Ga2TeSeS [Cc] by r2SCAN+rVV10 -> mean Bader basin volume (Ga) 15.0 Å³, mean Bader basin volume (Te) 38.6 Å³, mean Bader basin volume (Se) 34.8 Å³, mean Bader basin volume (S) 29.0 Å³